CeFe2P2 (I4/mmm); PBE; total magnetic moment 0.00 μB per formula unit
Sc4FeRu4Rh (P4/m); r2SCAN; total magnetic moment 0.00 μB per formula unit